Calculated properties

Formula & Symmetry & System & Functional & Result \\
\hline
tetragonal BaMgAsF & P4/nmm & - & PBEsol & lowest optical phonon at the zone centre (negative if imaginary) 67.43 cm⁻¹; mean lattice thermal conductivity at 300 K 4.657 W/(m K); lattice thermal conductivity across the c axis at 300 K 5.702 W/(m K); mean lattice thermal conductivity at 300 K with a single isotope of each element 4.782 W/(m K) \\
SeO2 & P42/mbc & -1% biaxial strain in the (001) plane & HSE06+D3(BJ) & lowest optical phonon at the zone centre (negative if imaginary) 45.24 cm⁻¹ \\
BaPb2N2 & P-3m1 & - & r2SCAN & lowest optical phonon at the zone centre (negative if imaginary) 42.79 cm⁻¹ \\
tetragonal Ni₂AuIn & P4/mmm & - & optPBE-vdW & lowest optical phonon at the zone centre (negative if imaginary) 88.88 cm⁻¹ \\
SC16 GaAs & Pa-3 & +3% uniaxial strain along [001] & r2SCAN & lowest optical phonon at the zone centre (negative if imaginary) 70.84 cm⁻¹ \\
monoclinic SrCa₄CdTe₆ & C2/m & - & HSE06 & lowest optical phonon at the zone centre (negative if imaginary) 34.11 cm⁻¹ \\
tetragonal Cu₄PtAl₅ & P4/mmm & - & PBEsol & lowest optical phonon at the zone centre (negative if imaginary) 64.81 cm⁻¹ \\
SrCaPt3Zn & R3m & -1.5% uniaxial strain along [1-100] & PBEsol & lowest optical phonon at the zone centre (negative if imaginary) 75.35 cm⁻¹ \\
CoNiCu & I4mm & - & EAM (force field) & lowest optical phonon at the zone centre (negative if imaginary) 165.9 cm⁻¹ \\
monoclinic Ti₂Cu₃ & C2/m & same cell size and shape as Ti₂Pd₃ & PBEsol & lowest optical phonon at the zone centre (negative if imaginary) 105.6 cm⁻¹ \\
Cu2TlGaSe4 & I-42m & - & LDA & lowest optical phonon at the zone centre (negative if imaginary) 50.05 cm⁻¹ \\
orthorhombic SnBi₃ & Pmm2 & - & HSE06 & lowest optical phonon at the zone centre (negative if imaginary) 10.29 cm⁻¹ \\